DFT results

CaPo in P63/mmc by r²SCAN → total spin moment 0.00 μB/formula unit